DFT results

Within r2SCAN, SrLa₂Se₃ (strontium lanthanum selenide) in P3̄m1, #164 is found to have a unit cell volume (Z = 1) of 175.2 Å³.
Within PBEsol, B₃PAsSb in P3m1, #156 is found to have a unit cell volume of 85.55 Å³, a number of formula units Z of 1 and a volume per atom of 14.26 Å³.
TaNb₃W₂Mo₆ intermetallic in Immm, #71 was studied in PBEsol, where its unit cell volume equals 384.7 Å³ and its number of atoms in the cell equals 24.
Within GFN1-xTB (tight binding), Ge₇Si₃ in R3m, #160 is found to have a unit cell volume (hexagonal axes) of 708.6 Å³ and a number of formula units Z of 3.
Within r2SCAN, TiNbSi (titanium niobium silicide) in P4/mbm, #127 is found to have a unit cell volume (12 atoms) of 190.0 Å³.
MgPdO₃ (magnesium palladium oxide) in R3̄, #148 was studied in PBEsol, where its unit cell volume (hexagonal axes) equals 314.1 Å³ and its number of atoms in the cell equals 30.
Within r²SCAN+rVV10, Ba₄BiSbO in I4mm, #107 is found to have a unit cell volume (Z = 2) of 513.0 Å³.
KAgF2 in P63/mmc was studied in r2SCAN, where its unit cell volume (Z = 2) equals 131.1 Å³ and its volume per atom equals 16.39 Å³.